Computed values

At the GLLB-SC level, hexagonal KCdCO₃F in P6̄m2 (at a pressure of 6 GPa) shows a CBM effective mass of 0.48 m₀.
According to r²SCAN, tetragonal Sr₂Pd₄SnSi₃ in P4̄m2 has a ρλ along the worst axis of 37.8 ×10⁻¹⁶ Ω m².
According to r2SCAN-L, orthorhombic SnGe₂ in Pmm2 has an average DOS within approximately ±0.4 eV of the Fermi level of 0.073 states/eV per atom.
According to r²SCAN, rhombohedral Y₈ZrN₆ in R3̄ has a formation enthalpy of -1.52 eV atom⁻¹.
At the HSE06+SOC level, mobile electrons in tetragonal MgGaAlSe₄ in I4̄ shows a S (300 K, doping 1e+18 cm⁻³) of -304 μV K⁻¹, a S (300 K, doping 1e+19 cm⁻³) of -129 μV K⁻¹, a S (300 K, doping 1e+20 cm⁻³) of -49 μV K⁻¹ and a S (300 K, doping 1e+21 cm⁻³) of -42 μV K⁻¹.
At the r²SCAN level, monoclinic Rb₃Ca₂RhO₆ in C2/m shows an effective hole mass along a direction 8° from the a axis of 5.5 m₀, an effective mass of holes in the b direction of 9.2 m₀ and a mh at 8° to the (001) plane normal of 14 m₀.
At the HSEsol level, trigonal RbCrSe₂(112̄0) surface in P3̄m1 (5.7-Å-thick slab) shows a magnetic moment of 0.75 μB/atom.
At the HSE level, triclinic BiHP₄O₁₂(010) surface in P1̄ (terminated by H (out of HO), with O, O, P, O (out of HO) and PO beneath, from the bulk band edges) shows a surface ionization potential (IP) of 9.07 eV.
According to r2SCAN+rVV10, I41/a CaWO4(001) on Pbcn CaNb2O6(010) has an interface separation energy of 1.55 J/m2, a shortest distance across the interface of 2.09 Å and a dipole-induced potential shift at the interface of -0.000330 eV.
At the Boltzmann equation in r2SCAN+rVV10 level, BiGaO3 in Pcca shows a Wigner coherence term as a fraction of the total lattice thermal conductivity at 300 K (r2SCAN, Boltzmann transport) of 15.99 %, a κL anisotropy (max/min) at 300 K from the r²SCAN phonon BTE of 2.02, a worst-direction phonon thermal conductivity kph at 300 K (Boltzmann transport, r2SCAN) of 1.87 W/(m·K), an average phonon linewidth-to-frequency ratio at 300 K from the Boltzmann transport equation with r2SCAN of 2.88 %, a r2SCAN BTE lattice thermal conductivity at 300 K, averaged over x, y and z of 2.96 W/(m·K) and a r²SCAN+rVV10 κl,avg at T = 300 K and grain size d = 20 nm of 1.89 W/(m·K).
According to r2SCAN+rVV10, monoclinic LaAg₂SnSe₄ in P2/m has a ρλ along the worst axis of 53.0 ×10⁻¹⁶ Ω m².
According to r²SCAN, orthorhombic Nd₂SiO₄Se in Pbcm (600 K) has a phonon frequency below which 50% of the heat is carried for a grain size of 100 nm of 71 cm^-1 and a phonon frequency below which 90% of the heat is carried for a grain size of 100 nm of 374 cm^-1.